Simulation summary

When PtGeBi in P2/m is calculated with r2SCAN meta-GGA, the net magnetic moment is 0.00 μB per formula unit.
When the scandium iron oxide ScFeO3 in R-3 is calculated with DFT (PBE), the total magnetic moment is 0.00 μB per formula unit.
We ran r2SCAN meta-GGA on BaVTeO6 in P-31c and found that its total spin moment per formula unit is 0.00 μB.
When MnFe2PdNi2 in P4mm is calculated with r2SCAN meta-GGA (remark: another spin order may be lower), the total magnetic moment per formula unit is 11.40 μB.
We ran r2SCAN meta-GGA on the Zr-Co-Rh compound Zr2CoRh in Pmn21 and found that its magnetic moment is 0.00 μB per formula unit.
We ran r2SCAN meta-GGA on the manganese sulfide Mn2S3 in R-3c and found that its magnetic moment per formula unit is 0.00 μB.
We ran r2SCAN+rVV10 on the platinum tin telluride PtSnTe in Pca21 and found that its magnetic moment is 0.00 μB per formula unit.
We ran HSE06 hybrid DFT on LaNbO3(TeO3) in P-1 and found that its net moment is 0.00 μB per formula unit.
When the lithium iron vanadium oxide Li2FeVO4 in C2221 is calculated with r2SCAN meta-GGA, the magnetic moment is 0.00 μB per formula unit.
When the tantalum niobium vanadium sulfide Ta2NbVS8 in Pmm2 is calculated with r2SCAN+rVV10 (remark: doubtful; another spin order may be lower), the total magnetic moment is 3.49 μB/formula unit.
When Nb2TiHfO8 in Pmmm is calculated with LAK (remark: another spin order may be lower), the magnetic moment per formula unit is 1.89 μB.
We ran r2SCAN meta-GGA on NiAs-type CoSb and found that its net magnetic moment is 0.00 μB/formula unit.
We ran SOGGA on Co2Pt2Cu in Imm2 (remark: another spin order may be lower) and found that its total magnetic moment per formula unit is 4.04 μB.
When the titanium oxide Ti4O in Pmmm is calculated with r2SCAN meta-GGA, the magnetic moment is 0.00 μB per formula unit.
When the Mn-Co-Pd-Ni compound MnCoPd3Ni3 in P-4m2 is calculated with r2SCAN meta-GGA (remark: not the ground state; doubtful), the magnetic moment per formula unit is 3.80 μB.
When the sodium indium arsenide NaInAs2 in P-421m is calculated with r2SCAN+rVV10, the total spin moment is 0.00 μB per formula unit.